Calculated properties

- GdNi2P2 in I4/mmm, tetragonal: r2SCAN elastic tensor component C11 279 GPa, elastic tensor component C12 70.5 GPa, elastic tensor component C13 105 GPa, elastic tensor component C33 246 GPa, elastic tensor component C44 115 GPa, elastic tensor component C66 66.5 GPa
- ScWFe in Imma, orthorhombic: r2SCAN elastic tensor component C11 312 GPa, elastic tensor component C12 91.0 GPa, elastic tensor component C13 114 GPa, elastic tensor component C22 213 GPa, elastic tensor component C23 88.5 GPa, elastic tensor component C33 194 GPa
- GaSiAsS in P3m1, trigonal: r²SCAN+rVV10 and r²SCAN elastic tensor component C11 137 GPa, elastic tensor component C12 30.2 GPa, elastic tensor component C13 12.1 GPa, elastic tensor component C33 27.6 GPa, elastic tensor component C44 8.8 GPa, elastic tensor component C14 -5.1 GPa
- YZnInSe3 in Cmcm, orthorhombic: r²SCAN+rVV10 elastic tensor component C44 1.0 GPa, elastic tensor component C55 27.2 GPa, elastic tensor component C66 20.8 GPa
- C15H11NO4 in P-1: r²SCAN+rVV10 elastic tensor component C45 0.3 GPa, elastic tensor component C46 1.3 GPa, elastic tensor component C56 1.0 GPa
- ScW2Mn9 in C2, monoclinic: r2SCAN elastic tensor component C11 199 GPa, elastic tensor component C12 55.7 GPa, elastic tensor component C13 32.8 GPa, elastic tensor component C22 185 GPa, elastic tensor component C23 34.5 GPa, elastic tensor component C33 187 GPa
- YC in C2/m: r²SCAN+rVV10 elastic tensor component C46 6.3 GPa
- CoRhTe4 in P2/m, monoclinic: r²SCAN+rVV10 elastic tensor component C44 34.7 GPa, elastic tensor component C55 17.1 GPa, elastic tensor component C66 19.9 GPa, elastic tensor component C15 -0.9 GPa, elastic tensor component C25 -9.5 GPa, elastic tensor component C35 9.0 GPa
- SrCa2SnO in P4/mmm, tetragonal: r2SCAN elastic tensor component C11 106 GPa, elastic tensor component C12 36.9 GPa, elastic tensor component C13 23.7 GPa, elastic tensor component C33 123 GPa, elastic tensor component C44 44.9 GPa, elastic tensor component C66 61.3 GPa
- CsDyZnTe3 in Cmcm: r²SCAN+rVV10 elastic tensor component C44 7.8 GPa, elastic tensor component C55 18.4 GPa, elastic tensor component C66 15.7 GPa
- Hf2RhIn in P4/mmm, tetragonal: r2SCAN elastic tensor component C11 214 GPa, elastic tensor component C12 93.6 GPa, elastic tensor component C13 91.5 GPa, elastic tensor component C33 193 GPa, elastic tensor component C44 55.1 GPa, elastic tensor component C66 46.5 GPa
- Cu11Mg4O15 in Pm, monoclinic: r2SCAN elastic tensor component C11 163 GPa, elastic tensor component C12 88.5 GPa, elastic tensor component C13 51.8 GPa, elastic tensor component C22 353 GPa, elastic tensor component C23 81.6 GPa, elastic tensor component C33 131 GPa
- Ni3B in Cmcm: r2SCAN elastic tensor component C11 266 GPa, elastic tensor component C12 241 GPa, elastic tensor component C13 210 GPa, elastic tensor component C22 336 GPa, elastic tensor component C23 181 GPa, elastic tensor component C33 318 GPa
- MgRhIr2 in Imm2: r2SCAN elastic tensor component C11 469 GPa, elastic tensor component C12 118 GPa, elastic tensor component C13 164 GPa, elastic tensor component C22 452 GPa, elastic tensor component C23 162 GPa, elastic tensor component C33 441 GPa
- YCu2Al5 in Immm, orthorhombic: r2SCAN elastic tensor component C44 64.2 GPa, elastic tensor component C55 66.8 GPa, elastic tensor component C66 73.6 GPa
- GeS in P212121: r2SCAN (remark: elastically unstable) elastic tensor component C44 12.5 GPa, elastic tensor component C55 9.8 GPa, elastic tensor component C66 -4.7 GPa